compound; symmetry; functional; remark; magnetic moment [μB/formula unit]
N4 Nb3; P-6m2, hexagonal; DFT (LDA); -; 0.00
Al1 La3 Mg1 O7; P6_3, hexagonal; r2SCAN+U; -; 0.00
Au1 Cs1 Se2 Te1 Ti1; Cmcm, orthorhombic; r2SCAN+rVV10; the magnetic order is undecided; 0.00
Mg1 O3 Zn2; Cc, monoclinic; hybrid DFT (HSE06); -; 0.00
C1 Eu1 O1 Si1; P3m1, trigonal; PBE+U; another spin order may be lower; 6.30
Cd1 Zr1; P4/mmm, tetragonal; DFT (r2SCAN); -; 0.00
As1 Mn4 Rb1 Te3; Cmcm, orthorhombic; r2SCAN+rVV10; -; 0.00
TiOS; P213; r2SCAN+U; -; 0.00
Ar1 Cr1 I3; P6_3/mmc, hexagonal; DFT (PBE); -; 0.00
spinel CoCr2O4; Fd-3m, cubic; DFT (PBE); not the ground state; 8.99
CaFe2O4; I41/amd; AM05; -; 0.00
Cr2 F12 Mg1; P-1, triclinic; r2SCAN+U+rVV10; -; 2.00
Al1 C1 Cr2; R-3m, rhombohedral; DFT (PBEsol); other calculations of this phase find no net moment; 1.33
Cs1 In1 S2; I4/mcm, tetragonal; DFT (PBE); -; 0.00
S1 Se3 Sn1 V1; P3m1, trigonal; r2SCAN+rVV10; another spin order may be lower; 1.06
hexagonal CrTe; -; DFT (PBE); not the ground state; 0.00
Cu1 In3 P2 Te2; P-4m2, tetragonal; r2SCAN+rVV10; -; 0.00
Co2 Pt6 Rh1 Sc3; C2/m, monoclinic; DFT (r2SCAN); another spin order may be lower; 4.32
Ba3 Np2 O7; I4/mmm, tetragonal; r2SCAN+U; -; 0.00
B6 Th1; Pm-3m, cubic; DFT (r2SCAN); -; 0.00
Ni3Fe; Fm-3m; DFT (PBE); another spin order may be lower; 4.42
Au1 Cu1 Ti1; I4mm, tetragonal; WC; -; 0.30
Cr1 S3 Y1; Pnma, orthorhombic; DFT (r2SCAN); -; 0.00
Cu3(AsO4)2; P-1; DFT (r2SCAN); -; 0.00
C3 Ca1 Zr5; P-3, trigonal; DFT (r2SCAN); the magnetic order is undecided; 0.20
Al2 Ni1 O4; Imma, orthorhombic; r2SCAN+U; -; 0.00
Hg1 S2 Zn1; R3m, rhombohedral; r2SCAN+rVV10; -; 0.00
Be1 Cu3 O4; P3m1, trigonal; DFT (LDA); -; 0.00
As2 La1 O2 Pd2 Pu1; P4mm, tetragonal; DFT (r2SCAN); -; 0.00
MgAl2S4; Imma; DFT (r2SCAN); -; 0.00
Ca1 Mg3 Nb5; P2_1/m, monoclinic; DFT (r2SCAN); -; 0.00
Ga2 O4 V1; Imma, orthorhombic; r2SCAN+U; -; 0.00